## AgZn4Al (F-43m)
r2SCAN meta-GGA results
DOS at EF: 0.23 per eV per atom

## LiSr2Ge3 (Pnnm)
r2SCAN meta-GGA results
DOS at EF: 0.18 per eV per atom

## FeNiIr2 (I-4m2)
r2SCAN meta-GGA results
DOS at EF: 0.76 per eV per atom

## Co4Al13 (C2/m)
r2SCAN meta-GGA results
DOS at EF: 0.22 per eV per atom

## Mn2Pd9Zn (P4/mmm)
r2SCAN meta-GGA results
DOS at EF: 0.89 per eV per atom

## WMo3Te2Se2S4 (P3m1)
r2SCAN+rVV10 results
DOS at EF: 0.058 per eV per atom

## CuPt3O8 (R-3m)
r2SCAN+U+rVV10 results
DOS at EF: 0.010 per eV per atom

## Pt12AgZn3 (P4/mmm)
r2SCAN meta-GGA results
DOS at EF: 0.80 per eV per atom

## CaAu2In3 (Pmc21)
r2SCAN meta-GGA results
DOS at EF: 0.31 per eV per atom

## Y6Pd2Si (P-62m)
r2SCAN meta-GGA results
DOS at EF: 0.51 per eV per atom

## Cu4Zn3 (I4/mmm)
r2SCAN meta-GGA results
DOS at EF: 0.25 per eV per atom

## SrScMgPt2 (I-4m2)
r2SCAN meta-GGA results
DOS at EF: 0.40 per eV per atom